Computed values

| crystal | space group | method | remark | result |
|---|---|---|---|---|
| elemental silicon-II | - | PET-OMat-S (machine-learned potential) | - | unit cell volume (4 atoms) 61.22 Å³; volume per atom 15.30 Å³ |
| YHf2Zr3N6 | #12 | r2SCAN+D3(BJ) | - | cell volume (Z = 2) 291.1 Å³ |
| rutile-type tungsten(IV) oxide | - | r2SCAN+D3(BJ) | - | unit cell volume 66.21 Å³; number of atoms in the cell 6 |
| H4MgO2Cl2 | C2/m | r2SCAN meta-GGA | doubtful | unit cell volume 222.3 Å³; number of atoms in the cell 18 |
| Au2In2CuSb | #160 | DFT (PBEsol) | - | unit cell volume (hexagonal axes) 393.2 Å³; number of formula units Z 3 |
| ullmannite-type IrSbSe | P213 | r2SCAN meta-GGA | - | volume of the conventional unit cell 241.7 Å³; number of formula units Z 4 |
| Ba2Pt6SiB | R-3m | r2SCAN meta-GGA | - | unit cell volume (hexagonal axes) 573.0 Å³; number of atoms in the cell 30; volume per atom 19.10 Å³ |
| Mg2Ga2Se2S3 | #164 | r2SCAN+rVV10 | - | cell volume (Z = 1) 191.9 Å³; volume per atom 21.32 Å³ |
| SrPt4Si4 | I422 | r2SCAN meta-GGA | - | volume of the conventional unit cell 326.5 Å³; number of formula units Z 2; volume per atom 18.14 Å³ |
| Zr7Mn2Te2 | #44 | r2SCAN meta-GGA | - | unit-cell volume (22 atoms) 480.7 Å³ |
| WSiC2 | #186 | DFT (PBE) | - | unit cell volume 94.30 Å³; number of formula units Z 2 |
| Hf4In2CN | #164 | r2SCAN meta-GGA | - | cell volume (8 atoms) 137.2 Å³; volume per atom 17.15 Å³ |
| TaWMo4 | #65 | EAM (force field) | - | unit cell volume 192.4 Å³; number of formula units Z 2 |
| Cu5V2O10 | P21/c | r2SCAN+U | - | volume of the unit cell (Z = 4) 788.8 Å³ |
| InGaP2 | Pmm2 | PET-OMat-S (machine-learned potential) | - | unit cell volume 77.30 Å³; number of formula units Z 1 |
| Sc4BN5 | #5 | r2SCAN meta-GGA | - | unit cell volume 646.8 Å³; number of atoms in the cell 60 |